When electrons in Bi2O3 (P-421c) is calculated with r2SCAN with spin–orbit coupling, the S (600 K, doping 1e+18 cm⁻³) is -459 uV/K, the S (600 K, doping 1e+19 cm⁻³) is -265 uV/K and the S (600 K, doping 1e+20 cm⁻³) is -101 uV/K.
When p-type conduction in MgInGaF₆ (P312, No. 149) is calculated with r2SCAN with spin–orbit coupling, the S (600 K, doping 1e+18 cm⁻³) is 719 uV/K, the S (600 K, doping 1e+19 cm⁻³) is 521 uV/K, the S (600 K, doping 1e+20 cm⁻³) is 326 uV/K and the S (600 K, doping 1e+21 cm⁻³) is 150 uV/K.
When p-type conduction in ZnWN₂ (P6₃/mmc, No. 194) is calculated with HSE06 with spin–orbit coupling, the S (600 K, doping 1e+18 cm⁻³) is 515 uV/K, the S (600 K, doping 1e+19 cm⁻³) is 319 uV/K and the S (600 K, doping 1e+20 cm⁻³) is 144 uV/K.
We ran HSE06 with spin–orbit coupling on p-type conduction in orthorhombic TiNiSi and found that its S (600 K, doping 1e+18 cm⁻³) is -16 uV/K, its S (600 K, doping 1e+19 cm⁻³) is -15 uV/K, its S (600 K, doping 1e+20 cm⁻³) is -4 uV/K and its S (600 K, doping 1e+21 cm⁻³) is 64 uV/K.
When conduction-band electrons in layered lithium trititanate is calculated with HSE06 with spin–orbit coupling, the S (600 K, doping 1e+18 cm⁻³) is -737 uV/K, the S (600 K, doping 1e+19 cm⁻³) is -538 uV/K, the S (600 K, doping 1e+20 cm⁻³) is -341 uV/K and the S (600 K, doping 1e+21 cm⁻³) is -154 uV/K.
When holes in Ag3Co(CN)6 (P-31m) is calculated with r2SCAN with spin–orbit coupling, the S (600 K, doping 1e+18 cm⁻³) is 744 uV/K, the S (600 K, doping 1e+19 cm⁻³) is 546 uV/K, the S (600 K, doping 1e+20 cm⁻³) is 350 uV/K and the S (600 K, doping 1e+21 cm⁻³) is 167 uV/K.
When p-type conduction in BaLa₂Ti₃O₁₀ (Cmcm, No. 63) is calculated with r2SCAN with spin–orbit coupling, the S (600 K, doping 1e+18 cm⁻³) is 791 uV/K, the S (600 K, doping 1e+19 cm⁻³) is 593 uV/K, the S (600 K, doping 1e+20 cm⁻³) is 395 uV/K and the S (600 K, doping 1e+21 cm⁻³) is 202 uV/K.
We ran r2SCAN with spin–orbit coupling on conduction-band electrons in ordered AgIn₀.₅Al₀.₅Se₂ (I4̄, No. 82) and found that its S (600 K, doping 1e+18 cm⁻³) is -327 uV/K, its S (600 K, doping 1e+19 cm⁻³) is -150 uV/K and its S (600 K, doping 1e+20 cm⁻³) is -48 uV/K.
When electrons in Cs2Pb(NO3)2Cl2 (I41/amd) is calculated with r2SCAN with spin–orbit coupling, the S (600 K, doping 1e+18 cm⁻³) is -560 uV/K, the S (600 K, doping 1e+19 cm⁻³) is -361 uV/K, the S (600 K, doping 1e+20 cm⁻³) is -162 uV/K and the S (600 K, doping 1e+21 cm⁻³) is -23 uV/K.
We ran r2SCAN with spin–orbit coupling on holes in NaAuF4 (I4/mcm) and found that its S (600 K, doping 1e+18 cm⁻³) is 845 uV/K, its S (600 K, doping 1e+19 cm⁻³) is 646 uV/K, its S (600 K, doping 1e+20 cm⁻³) is 448 uV/K and its S (600 K, doping 1e+21 cm⁻³) is 252 uV/K.
When electrons in K2PdC2 (P-3m1) is calculated with r2SCAN with spin–orbit coupling, the S (600 K, doping 1e+18 cm⁻³) is -588 uV/K, the S (600 K, doping 1e+19 cm⁻³) is -391 uV/K, the S (600 K, doping 1e+20 cm⁻³) is -202 uV/K and the S (600 K, doping 1e+21 cm⁻³) is -65 uV/K.
We ran HSE06 with spin–orbit coupling on conduction-band electrons in pyrite-type GeN₂ and found that its S (600 K, doping 1e+18 cm⁻³) is -682 uV/K, its S (600 K, doping 1e+19 cm⁻³) is -484 uV/K, its S (600 K, doping 1e+20 cm⁻³) is -289 uV/K and its S (600 K, doping 1e+21 cm⁻³) is -120 uV/K.
When conduction-band electrons in C₆H₄Ag₂N₄ (P2₁/c, No. 14) is calculated with r2SCAN with spin–orbit coupling, the S (600 K, doping 1e+18 cm⁻³) is -661 uV/K, the S (600 K, doping 1e+19 cm⁻³) is -462 uV/K, the S (600 K, doping 1e+20 cm⁻³) is -265 uV/K and the S (600 K, doping 1e+21 cm⁻³) is -83 uV/K.
We ran HSE06 with spin–orbit coupling on p-type conduction in Zn₃BeS₄ (I4̄2m, No. 121) and found that its S (600 K, doping 1e+18 cm⁻³) is 679 uV/K, its S (600 K, doping 1e+19 cm⁻³) is 481 uV/K, its S (600 K, doping 1e+20 cm⁻³) is 289 uV/K and its S (600 K, doping 1e+21 cm⁻³) is 123 uV/K.
When holes in Ge3As2Te6 (R3m) is calculated with r2SCAN with spin–orbit coupling (remark: The undoped crystal's own electrons and holes change the coefficient by 10 μV/K or more up to 10²⁰ per cm³ at 300 K, up to 10²⁰ at 600 K and up to 10²⁰ at 900 K, and the second set's often at heavier doping and lower temperature too. Those values hang on the overlap, and on giving electrons and holes the same relaxation time. r2SCAN can close a real gap. HSE06 gives these bands no gap), the S (600 K, doping 1e+18 cm⁻³) is 36 uV/K, the S (600 K, doping 1e+19 cm⁻³) is 38 uV/K and the S (600 K, doping 1e+20 cm⁻³) is 46 uV/K.
We ran HSE06 with spin–orbit coupling on p-type conduction in 2H-molybdenum(IV) selenide and found that its S (600 K, doping 1e+18 cm⁻³) is 581 uV/K, its S (600 K, doping 1e+19 cm⁻³) is 385 uV/K, its S (600 K, doping 1e+20 cm⁻³) is 204 uV/K and its S (600 K, doping 1e+21 cm⁻³) is 84 uV/K.
When p-type conduction in lanthanum oxide nitrate (Pcca, No. 54) is calculated with r2SCAN with spin–orbit coupling, the S (600 K, doping 1e+18 cm⁻³) is 771 uV/K, the S (600 K, doping 1e+19 cm⁻³) is 573 uV/K, the S (600 K, doping 1e+20 cm⁻³) is 376 uV/K and the S (600 K, doping 1e+21 cm⁻³) is 186 uV/K.
We ran r2SCAN with spin–orbit coupling on p-type conduction in K₂Se₂O₇ (C2/c, No. 15) (remark: The holes are so heavy that they may hop rather than move in bands, which the calculation assumes) and found that its S (600 K, doping 1e+18 cm⁻³) is 840 uV/K, its S (600 K, doping 1e+19 cm⁻³) is 641 uV/K, its S (600 K, doping 1e+20 cm⁻³) is 443 uV/K and its S (600 K, doping 1e+21 cm⁻³) is 245 uV/K.
When p-type conduction in Ba₅BiSbO₂ (P4/mmm, No. 123) is calculated with HSE06 with spin–orbit coupling, the S (600 K, doping 1e+18 cm⁻³) is 445 uV/K, the S (600 K, doping 1e+19 cm⁻³) is 269 uV/K, the S (600 K, doping 1e+20 cm⁻³) is 128 uV/K and the S (600 K, doping 1e+21 cm⁻³) is 49 uV/K.
We ran r2SCAN with spin–orbit coupling on p-type conduction in Sn(AsO₄)F (Pnma, No. 62) and found that its S (600 K, doping 1e+18 cm⁻³) is 779 uV/K, its S (600 K, doping 1e+19 cm⁻³) is 581 uV/K, its S (600 K, doping 1e+20 cm⁻³) is 383 uV/K and its S (600 K, doping 1e+21 cm⁻³) is 189 uV/K.
When conduction-band electrons in Ba₂Sb₂O₂Se₃ (C2/m, No. 12) is calculated with r2SCAN with spin–orbit coupling (remark: The undoped crystal's own electrons and holes change the coefficient by 10 μV/K or more up to 10¹⁸ per cm³ at 900 K, and the second set's often at heavier doping and lower temperature too. Those values hang on the gap, and on giving electrons and holes the same relaxation time. r2SCAN usually makes a gap too narrow. HSE06 gives these bands a gap of 1.39 eV), the S (600 K, doping 1e+18 cm⁻³) is -620 uV/K, the S (600 K, doping 1e+19 cm⁻³) is -422 uV/K, the S (600 K, doping 1e+20 cm⁻³) is -222 uV/K and the S (600 K, doping 1e+21 cm⁻³) is -29 uV/K.
We ran r2SCAN with spin–orbit coupling on p-type conduction in silver lanthanum double molybdate (I4̄, No. 82) (remark: The holes are so heavy that they may hop rather than move in bands, which the calculation assumes) and found that its S (600 K, doping 1e+18 cm⁻³) is 821 uV/K, its S (600 K, doping 1e+19 cm⁻³) is 623 uV/K, its S (600 K, doping 1e+20 cm⁻³) is 424 uV/K and its S (600 K, doping 1e+21 cm⁻³) is 228 uV/K.
When p-type conduction in InPSe₃S (P1, No. 1) is calculated with HSE06 with spin–orbit coupling, the S (600 K, doping 1e+18 cm⁻³) is 615 uV/K, the S (600 K, doping 1e+19 cm⁻³) is 420 uV/K, the S (600 K, doping 1e+20 cm⁻³) is 245 uV/K and the S (600 K, doping 1e+21 cm⁻³) is 130 uV/K.
We ran r2SCAN with spin–orbit coupling on conduction-band electrons in Te₄O₉ (R3̄, No. 148) and found that its S (600 K, doping 1e+18 cm⁻³) is -607 uV/K, its S (600 K, doping 1e+19 cm⁻³) is -409 uV/K, its S (600 K, doping 1e+20 cm⁻³) is -218 uV/K and its S (600 K, doping 1e+21 cm⁻³) is -63 uV/K.